PBEsol gives the (101̄0) facet of Co-Ag-Cu compound CoAg₂Cu₃ (space group P3̄m1) (6.9 Å slab) an average distance from each atom to its closest neighbor of 2.488 Å, a slab thickness d between the centres of the outermost atoms of 6.315 Å and a min. internuclear distance of 2.312 Å. r2SCAN predicts that Ba₃SrNb₂O₉ (barium strontium niobium oxide) (space group P6₃/mmc) ((0001) biaxial strain, ε∥ = +3%, ε⊥ = 0) has an average distance from each atom to its closest neighbor of 2.182 Å, a shortest Nb nearest-neighbour distance of 1.888 Å and a d_max from Nb to its first coordination shell of 1.888 Å. r2SCAN predicts that the La-Au-Pb compound LaAuPb (space group P6₃mc) (sheared by +1.5% between the [11̄00] and [0001] axes) has an average distance from each atom to its closest neighbor of 2.990 Å, a shortest Au nearest-neighbour distance of 2.905 Å and a d_max from Au to its first coordination shell of 3.214 Å. r2SCAN gives HgYO₆I (space group P312) (using the AcHgO₆I cell parameters) an average distance from each atom to its closest neighbor of 2.038 Å and an average Y-site bond length (6 nearest neighbors) of 2.454 Å.